First-principles data

WC gives Ti2N2O (space group I4/mmm) a B_0 of 179 GPa.

r2SCAN+rVV10 gives Ga₄SnSb₂Se (space group No. 121) a B_0 of 53 GPa.

DFT (PBEsol) gives Sc₂Ni₂Cu₅ (space group No. 12) a B_0 of 145 GPa.

PET-OMat-S (machine-learned potential) gives Cu₅NiSn₃Sb₃ (space group No. 146) a B_0 of 78 GPa.

r2SCAN meta-GGA predicts that Hf₂ZrGa (space group No. 123) has a B_0 of 111 GPa.

DFT (PBEsol) predicts that CsKRb₂Te₂ (space group No. 164) has a B_0 of 14 GPa.

In the lab, RuAl (Pm-3m) shows a bulk modulus of 208 GPa. AM05 predicts that B2 RuAl (space group Pm-3m) has a B_0 of 222 GPa.

DFT (PBEsol) predicts that BaCoPd₄ (space group No. 187) has a B_0 of 116 GPa.

r2SCAN meta-GGA gives CaY₄S₇ (space group No. 8) a B_0 of 74 GPa.

r2SCAN meta-GGA gives PdSi₆₄ (space group No. 215) a B_0 of 97 GPa.

r2SCAN meta-GGA gives CeTh7O16 (space group C2/m) a B_0 of 198 GPa.

r2SCAN meta-GGA gives Sr₂AgAu₃ (space group No. 8) a B_0 of 57 GPa.

r2SCAN meta-GGA gives ordered Ba₀.₅Ca₁.₅Zn (space group No. 99) a B_0 of 23 GPa.

r2SCAN meta-GGA predicts that Ca₃HfSn₂N₆ (space group No. 12) has a B_0 of 164 GPa.

PET-OMAD-S (machine-learned potential) gives V₃Mo₂Ru (space group No. 123) a B_0 of 230 GPa.

MACE-MPA-0 (machine-learned potential) predicts that MgGa₂Te₄ (space group No. 40) has a B_0 of 26 GPa.